| compound | space group | case | functional | result |
|---|---|---|---|---|
| Co3Al2Si | P4/mmm | - | PBEsol+DMFT | electronic heat capacity coefficient γ 22.068 mJ/(mol K²) |
| SrNb2Ir2 | I4/mmm | - | PBEsol+DMFT | electronic heat capacity coefficient γ 7.485 mJ/(mol K²) |
| HfV2Se6 | C2/m | on the lattice of HfPt2Se6 | PBEsol+DMFT | electronic heat capacity coefficient γ 79.254 mJ/(mol K²) |
| La3Fe2Ga9 | Immm | - | r2SCAN | energy above hull 111 meV/atom; cohesive energy 3.82 eV/atom; states at Fermi level 0.41 per eV per atom; unenhanced Sommerfeld coefficient 13.6 mJ/(mol K²); density 7.01 g/cm³ |
| AlMo | C2/m | - | PBEsol+DMFT | electronic heat capacity coefficient γ 3.386 mJ/(mol K²) |
| VCuGa2 | P4/mmm | - | PBEsol+DMFT | electronic heat capacity coefficient γ 3.796 mJ/(mol K²) |
| CoCN2 (cobalt cyanamide) | P6_3/mmc | - | r2SCAN | isochoric heat capacity (50 K) 7.6 J/(mol K); isochoric heat capacity (100 K) 27.6 J/(mol K); isochoric heat capacity (200 K) 54.0 J/(mol K); isochoric heat capacity (298 K) 66.8 J/(mol K); isochoric heat capacity (600 K) 83.6 J/(mol K); isochoric heat capacity (1000 K) 91.6 J/(mol K) |
| Ca2MnB10 | Pbam | - | r2SCAN | energy above hull 58 meV/atom; cohesive energy 5.74 eV/atom; states at Fermi level 0.05 per eV per atom; unenhanced Sommerfeld coefficient 1.4 mJ/(mol K²); density 3.01 g/cm³ |
| Rb2In2As2O | C2/m | - | r2SCAN+rVV10, harmonic | highest phonon by r2SCAN with dispersion forces 661 cm⁻¹; vibrational entropy at 298 K by r2SCAN with dispersion forces 281.4 J/(mol K); frequency of the most imaginary phonon by r2SCAN with dispersion forces (negative, or 0 if there is none) 0 cm⁻¹; root-mean-square displacement of In along one axis at 0 K by r2SCAN 0.0393 Å; mean force constant of In by r2SCAN 155 N/m; root-mean-square displacement of In along one axis at 298 K by r2SCAN with dispersion forces 0.1026 Å |
| Sc3Ga5O12 | Ia-3d | - | PBEsol, harmonic, at constant volume | harmonic heat capacity at 298 K by PBEsol 380 J/(mol K) |
| ZrW2CrN2 | P4mm | - | PBEsol+DMFT | electronic heat capacity coefficient γ 4.956 mJ/(mol K²) |
| Dy12Mn5C15 | P-62m | - | r2SCAN | energy above hull 0.0 meV/atom; states at Fermi level 0.32 per eV per atom; unenhanced Sommerfeld coefficient 24.0 mJ/(mol K²); density 8.35 g/cm³; net moment without 4f moments 2.5 μB per formula unit |